Sr2O(CN2) (space group R-3m), Li on Sr's site by r2SCAN with HSE06 band edges (remark: further charges may be stable) -> emission linewidth at 300 K for electron capture by the 0 charge state 0.54 eV
N-niobium pentoxide, point defect V_O, site 4i at 0.3 0 0.78 by HSE06 hybrid DFT (remark: further charges may be stable; By its imaginary polar vibration the perfect crystal would distort at 0 K, and these numbers are for the undistorted form) -> full width at half maximum of the emission band at 300 K for hole capture at charge +1 0.75 eV
monoclinic GaAl2As3 (space group Cc), point defect As_Al, site 4a at 0.5 0.08 0.5 by r2SCAN with HSE06 band edges -> full width at half maximum of the emission band at 300 K for hole capture at charge 0 0.20 eV
Lu3Ga5O12 garnet, point defect V_Lu by r2SCAN with HSE06 band edges -> emission linewidth at 300 K for electron capture by the -2 charge state 0.68 eV
Ruddlesden–Popper Sr3Ti2O7, point defect Al_Ti by r2SCAN with HSE06 band edges -> emission linewidth at 300 K for electron capture by the 0 charge state 0.66 eV
orthorhombic Sr2ScGaS5 (space group Cmc21), point defect V_S, site 4a at 0 0.29 0.02 by r2SCAN with HSE06 band edges (remark: further charges may be stable) -> full width at half maximum of the emission band at 300 K for hole capture at charge +1 0.46 eV
K3P6N11 (space group P4132), K vacancy, site 4a at 0.38 0.38 0.38 by r2SCAN with HSE06 band edges (remark: further charges may be stable) -> emission linewidth at 300 K for electron capture by the 0 charge state 0.71 eV
orthorhombic ordered In0.5Al0.5N (space group Pna21), point defect V_Al by r2SCAN with HSE06 band edges (remark: further charges may be stable) -> full width at half maximum of the emission band at 300 K for hole capture at charge +1 0.51 eV